Calculated properties

DFT-PBEsol run on PbSn2Cd2Te5 (space group I4mm) finished: conventional cell volume (20 atoms) = 598.4 Å³, volume per atom = 29.92 Å³
DFT-r2SCAN run on perovskite CaMnO3 (space group Pnma) finished: conventional cell volume = 204.8 Å³, number of formula units Z = 4
DFT-r2SCAN run on Sc6Ir3RhCu2 (space group Cm) finished: conventional cell volume = 403.0 Å³, number of formula units Z = 2
PET-OMat-S (machine-learned potential) run on In4PAsSb2 (space group Pmm2) finished: conventional cell volume = 256.9 Å³, number of formula units Z = 1
DFT-r2SCAN run on BaCaGa2 (space group Pnma) finished: conventional cell volume = 513.6 Å³, number of atoms in the cell = 16
DFT-PBEsol run on SrInSn4 (space group C2/m) finished: conventional cell volume = 338.9 Å³, number of formula units Z = 2
r2SCANh run on Ag2PS3 (space group P-31m) finished: conventional cell volume = 237.8 Å³, number of atoms in the cell = 12
r2SCAN+U run on Ni2GeO4 (space group Pnma) finished: conventional cell volume = 298.8 Å³, number of formula units Z = 4, volume per atom = 10.67 Å³
PET-OMat-S (machine-learned potential) run on ScSn (space group Cmcm) finished: conventional cell volume (Z = 4) = 192.0 Å³, volume per atom = 24.00 Å³
DFT-PBE run on In4PbI6 (space group Pbam) finished: conventional cell volume (22 atoms) = 907.7 Å³
r2SCAN+rVV10 run on Rb3Ag3Bi2 (space group R-3m) finished: conventional cell volume (hexagonal axes) = 811.7 Å³, number of formula units Z = 3, volume per atom = 33.82 Å³
vdW-DF3-opt2 run on In2Sn (space group C2/m) finished: conventional cell volume = 322.9 Å³, number of formula units Z = 4, volume per atom = 26.91 Å³